{"compound": "Sc₂Mg₂Cu₂AgZn", "space_group": "P-4m2", "method": "DFT-r2SCAN", "states at the Fermi level [per eV per atom]": 0.59}
{"compound": "AuIn", "space_group": "P63/mmc", "experiment": "AuIn (phase not stated): formation enthalpy = -10.8 kcal/mol, or -0.234 eV/atom (298.15 K)", "method": "OFR2", "remark": "doubtful: it includes the strain energy of another functional's geometry", "formation energy [eV per atom]": -0.3}